DFT results

Calculations on rhombohedral Hf3TaC2N2 [R-3m] with RPA@r²SCAN yield an energy of formation of -1.4 eV per atom.
With DFT (r2SCAN), we obtain for TiMnCoGe [F-43m] a mean longitudinal polar phonon of 45 meV.
Calculations on tetragonal Rb2MgCl2Br2 [I4/mmm] with optPBE-vdW (remark: without LO-TO splitting) yield a top optical phonon of 253 cm⁻¹.
With DFT (r2SCAN), we obtain for tetragonal Hf2TiZn [P4/mmm] an absorption of a small sphere in water (400 to 700 nm) of 13 μm²/μm³ and an absorption of a small sphere in water (700 to 1350 nm) of 6.4 μm²/μm³.
With r²SCAN+U, we obtain for monoclinic Na2Cu(NO3)4 [P21/c] an energy of formation of -0.8 eV per atom.
Calculations on orthorhombic HfGeS3(001) [Pnma] with r²SCAN+rVV10 yield a surface ionization energy of 5.9 eV.
With hybrid DFT (HSE06), we obtain for tetragonal LiSr2AgO4 [P4/mmm] (-3% uniaxial strain along [001]) a lowest optical phonon at the zone centre (negative if imaginary) of 107.5 cm⁻¹.
With DFT (LDA), we obtain for tetragonal magnesium sulfide [P42/mnm] a mean electronic relative permittivity of 3.994, a long-wavelength refractive index (mean over directions) of 1.998 and a birefringence (extraordinary less ordinary index) of -0.005. When MgS (Fm-3m) is measured, the refractive index is 2.271 (at 589 nm, 298 K). When MgS (rock-salt, Fm-3m) is measured, the electronic permittivity is 5.11.
Calculations on cubic Rb4KCd3F12 [Im-3m] with DFT (r2SCAN) yield a field gradient Vzz (Rb) of 0.61 ×10²¹ V/m², a field gradient's asymmetry (Rb) of 0.00, a quadrupole coupling size (Rb) of 1.98 MHz, a highest NQR line (Rb) of 0.990 MHz, a field gradient Vzz (K) of 0.00 ×10²¹ V/m² and a field gradient Vzz (Cd) of -7.27 ×10²¹ V/m².
Calculations on hexagonal LaMg6In4 [P-6m2] with DFT (r2SCAN) yield a permittivity at 633 nm (ε1) of -9.9 and a permittivity at 633 nm (ε2) of 25.
Calculations on a Sr interstitial in orthorhombic strontium tellurate [Pbcn] (in the growth that favours it most) with r²SCAN with HSE06 band edges (remark: further charges may be stable) yield a formation energy with Fermi level in mid gap of 1.56 eV.
With DFT (r2SCAN), we obtain for cubic NaAg2 [Fd-3m] a highest phonon energy of 26 meV.
With DFT (r2SCAN), we obtain for cubic MgCoRhSi [F-43m] a reflectance (450 nm) of 46 %, a reflectance (550 nm) of 52 %, a reflectance (633 nm) of 52 % and a reflectance (650 nm) of 53 %.
Calculations on rhombohedral ZnAlPS [R3m] with DFT (r2SCAN) yield a band gap's slope at 300 K of -0.45 meV/K, a band gap's zero point shift of -113 meV, a band gap's shift at 300 K of -200 meV, a band gap's change from 0 to 300 K of -87 meV and a mean electronic permittivity of 6.30.
Calculations on hexagonal Sc3Zr3RuBi2 [P-62m] with DFT (r2SCAN) yield a states at the Fermi level per eV per atom of its element (Sc 3d) of 1.18, a states at the Fermi level per eV per atom of its element (Zr 4d) of 1.40, a states at the Fermi level per eV per atom of its element (Ru 4d) of 0.76, a states at the Fermi level per eV per atom of its element (Bi 6s) of 0.008 and a states at the Fermi level per eV per atom of its element (Bi 6p) of 0.16.
With r²SCAN+rVV10, we obtain for a neutral N vacancy in C4H4O2N2 [P-1] (site 2i at 0.26 0.95 0.67, N-rich) a defect formation energy of 0.5 eV.